Simulation summary

Within HSE06, KBaCuBr4 (P21/m) is found to have a calculated minimum direct band gap of 3.99 eV and a calculated energy gap including spin-orbit interaction of 3.95 eV.
AgCrTeO6 (Cc) (evaluated at temperature T = 600 K) was studied in r2SCAN, where its κ_L equals 2.9 W/(m K), its lattice thermal conductivity κ_pure of isotopically pure material equals 2.9 W/(m K), its lattice thermal conductivity of a polycrystal with 100 nm grains equals 2.5 W/(m K), its phonon thermal diffusivity D_ph equals 0.92 mm²/s, its C_V per unit volume equals 3.18 MJ/(m³ K) and its specific-heat-weighted anharmonic phonon linewidth in percent of frequency equals 3.3.
Ag2HgSiS4 (I-42m) was studied in r²SCAN + SOC (remark: The undoped crystal's own electrons and holes change the coefficient by 10 μV/K or more up to 10¹⁹ per cm³ at 900 K, and the second set's often at heavier doping and lower temperature too. Those values hang on the gap, and on giving electrons and holes the same relaxation time. r2SCAN usually makes a gap too narrow. HSE06 gives these bands a gap of 1.53 eV), where its intrinsic electron or hole concentration at 600 K equals 1.9e+16 cm^-3 and its intrinsic electron or hole concentration at 900 K equals 5e+17 cm^-3.
Within r2SCAN, V2FeCoIr2Al2 (P-4m2) is found to have a real part of the dielectric constant at a wavelength of 633 nm of 11 and an imaginary permittivity ε″ at 633 nm of 20.
KIn5Br6 (C2/m) was studied in r²SCAN+rVV10, where its ΔH_f equals -0.88 eV per atom.
Within r2SCAN, Fe2MoAl (Fm-3m) is found to have a real part of the dielectric constant at a wavelength of 633 nm of 3.1 and an imaginary permittivity ε″ at 633 nm of 26.
Conduction electrons in MgSnSb2 (I-42d) was studied in HSE06 + SOC, where its thermoelectric power at room temperature and a carrier density of 1e+18 cm⁻³ equals -211 μV K⁻¹, its thermoelectric power at room temperature and a carrier density of 1e+19 cm⁻³ equals -135 μV K⁻¹, its thermoelectric power at room temperature and a carrier density of 1e+20 cm⁻³ equals -95 μV K⁻¹ and its thermoelectric power at room temperature and a carrier density of 1e+21 cm⁻³ equals -40 μV K⁻¹.
Within PET-OMat-S (machine-learned potential), TaMoAu (Cmmm) (remark: doubtful: the cell and its end members may not have kept one structure) is found to have a Ta2Au–Mo2Au mixing energy (Fmmm endmembers as reference) of -78.31 meV per atom.
Within r²SCAN+rVV10, defect chalcopyrite CdGa2Se4 (I-4) (at 600 K) is found to have a phonon frequency below which 50% of the heat is carried for a grain size of 100 nm of 38 1/cm and a phonon frequency below which 90% of the heat is carried for a grain size of 100 nm of 76 1/cm.
Within Meep, on r²SCAN+rVV10 with the gap of HSE06, Li4PbTe3 (R-3m) is found to have an extinction ratio of the wire grid at 248 nm of 20.3 dB and a wire-grid transmittance T at λ = 248 nm of 44 %.
Within mBEEF, PuNi5 (P6/mmm) ((0001) in-plane biaxial strain of +1%) is found to have a near-Fermi-level density of states (DOS, window half-width ≈ 0.2 eV) of 1.904 states/eV per atom, a spin polarization near the Fermi level of 47.19 % and a maximum site-projected spin moment of 4.953 μB.
Within r²SCAN shifted to the HSE06 gap + SOC, TlP2 (P21/c) is found to have a refractive index at 16° from [001] at a wavelength of 589 nm of 4.23, a real part of the refractive index for E ∥ b at 589 nm of 4.46 and a principal refractive index at 589 nm (36° from a) of 4.81.
Within r²SCAN+rVV10 shifted to the HSE06 gap, NH4MgBr3 (P63) is found to have an absorption threshold for vertical transitions at α = 1 μm⁻¹ of 5.57 eV, a calculated absorption onset relative to the band gap of 0.13 eV, an absorption threshold for vertical transitions at α = 10 μm⁻¹ of 6.33 eV, a coefficient of direct absorption for 589 nm light of 0.00 per μm and a theoretical maximum power conversion efficiency of a 0.5 μm thick solar cell from direct absorption of 0.0 %.
Ba6GaGe2 (Immm) was studied in r2SCAN, where its average Bader volume of Ba equals 37.5 Å^3, its average Bader volume of Ga equals 59.5 Å^3 and its average Bader volume of Ge equals 42.8 Å^3.
Ag2Au6Sb (Cmmm) was studied in r2SCAN, where its unscreened intraband plasma energy equals 6.15 eV, its minimum Drude plasma frequency over polarization directions equals 5.16 eV, its localised surface plasmon Q factor (−ε_1/ε_2) for 633 nm light equals 1.7, its solar absorptance α_s (opaque) equals 22 %, its fraction of daylight transmitted by a 10-nm-thick film equals 33 % and its spectral width of the hyperbolic regime equals 0.00 eV.
Within RPA@r²SCAN, ScWN3 (Pmc21) (remark: doubtful: it includes the strain energy of another functional's geometry) is found to have a ΔH_f of -0.85 eV per atom.
BaAg3F12 (R-3c) was studied in r2SCAN, where its shortest Ag–F bond length equals 1.90 Å and its shortest Ba–F bond length equals 2.76 Å.
Within r2SCAN, AgAu2Zn4 (P21/m) is found to have an orbital-resolved DOS at E_F for Ag 4d (eV⁻¹ per Ag atom) of 0.031, an orbital-resolved DOS at E_F for Au 5d (eV⁻¹ per Au atom) of 0.049 and an orbital-resolved DOS at E_F for Zn 3d (eV⁻¹ per Zn atom) of 0.005.
Within r2SCAN, W2O3(PO4)2 (Pnma) is found to have a stiffness matrix element C44 of 23.2 GPa, a stiffness matrix element C55 of 39.8 GPa and a stiffness matrix element C66 of 34.3 GPa.
Within r²SCAN with HSE06 band edges, a nitrogen atom occupying an oxygen lattice site in IrP3O9 (P-1) (2i Wyckoff site with reduced coordinates (0.48, 0.17, 0.23)) (remark: further charges may be stable) is found to have a zero-phonon energy for electron capture at a centre of charge 0 of 2.63 eV, a reorganization energy for electron capture by the q = 0 defect of 0.65 eV, an avg. phonon energy (e⁻ capture at q = 0) of 115 meV, a lower bound on the Huang–Rhys factor S for electron capture in charge state 0 of 5.7, a classical electron capture barrier ΔE_b (initial charge 0) of 1.50 eV and a peak emission energy E_em for electron capture at charge 0 (if radiative) of 1.97 eV.
Within r2SCAN, CaZn7Al5 (Imm2) is found to have a g(E_F) of 0.29 per eV per atom.
Within r2SCAN, Rb3Na2NpO6 (C2/m) is found to have an electron effective mass for density of states calculations of 44 m₀, a 300 K effective density of conduction-band states N_C of 7.3e+21 cm^-3, an energy separation between the two lowest conduction bands of 0.87 eV, an effective mass of a hole (m*_h) of 4.9 m₀, a hole DOS mass m_dh of 10 m₀ and a N_V (300 K) of 8.5e+20 cm^-3.
Ti2Mn2Ir2AlGe (P-4m2) was studied in r2SCAN, where its cell volume per atom equals 13.4 Å³/atom.
P-type transport in BaYAgSe3 (Cmcm) was studied in r²SCAN + SOC, where its thermoelectric power at 600 K and a carrier density of 1e+18 cm⁻³ equals 561 μV K⁻¹, its thermoelectric power at 600 K and a carrier density of 1e+19 cm⁻³ equals 366 μV K⁻¹, its thermoelectric power at 600 K and a carrier density of 1e+20 cm⁻³ equals 194 μV K⁻¹ and its thermoelectric power at 600 K and a carrier density of 1e+21 cm⁻³ equals 72 μV K⁻¹.
Within HSE06 + SOC, p-type transport in trirutile lithium hexafluorogermanate is found to have a thermoelectric power at room temperature and a carrier density of 1e+18 cm⁻³ of 655 μV K⁻¹, a thermoelectric power at room temperature and a carrier density of 1e+19 cm⁻³ of 457 μV K⁻¹, a thermoelectric power at room temperature and a carrier density of 1e+20 cm⁻³ of 263 μV K⁻¹ and a thermoelectric power at room temperature and a carrier density of 1e+21 cm⁻³ of 100 μV K⁻¹.
Within r2SCAN, Sr2MgZn3Al4 (P-4m2) is found to have an interband ε_2 at 0.5 eV of 40, an interband ε_2 at 0.75 eV of 23, an interband ε_2 at 1 eV of 17, an interband ε_2 at 1.25 eV of 13, an interband ε_2 at 1.5 eV of 15 and an interband ε_2 at 2 eV of 22.
La3UO6Cl3 (P63/m) (evaluated at temperature T = 300 K) was studied in r2SCAN, where its lattice thermal conductivity along the a axis within a single 100 nm grain equals 0.89 W/(m K), its κ_L ∥ b (within one 100 nm grain) equals 0.89 W/(m K) and its lattice thermal conductivity along the c axis within a single 100 nm grain equals 2.3 W/(m K).
Within linear response in PBEsol, LaNbSi3 (P63/mmc) is found to have an electron-phonon mass enhancement parameter λ of 0.55.
Within HSE06, Cs2NaFeCl6 double perovskite (Fm-3m) (+2.25% shear strain between [001] and [110]) is found to have a ⟨d_NN⟩ of 2.696 Å, a shortest Cs nearest-neighbour distance of 3.663 Å and a distance from cesium to the furthest atom in its first coordination sphere of 3.740 Å.
CaLaSn2 (Amm2) was studied in r2SCAN, where its volume-specific absorption cross-section σ_abs/V of a small sphere in H₂O (400–700 nm) equals 12 μm²/μm³ and its volume-specific absorption cross-section σ_abs/V of a small sphere in H₂O (700–1350 nm) equals 6.9 μm²/μm³.
Within PET-OMat-S (machine-learned potential), Ge2Sn7C (R3m) is found to have an arithmetic mean of the Voigt and Reuss shear moduli of 19.53 GPa, an E_Hill of 50.87 GPa, a second-order elastic constant C11 of 67.50 GPa, a second-order elastic constant C12 of 30.59 GPa, a second-order elastic constant C13 of 25.66 GPa and a second-order elastic constant C33 of 88.90 GPa.
Ca2LaNi4In2 (C2/m) was studied in r2SCAN, where its minimum Ni–Ni interatomic distance equals 2.49 Å, its shortest Ni–In bond length equals 2.59 Å, its shortest La–Ni bond length equals 2.74 Å and its shortest Ca–Ni bond length equals 2.96 Å.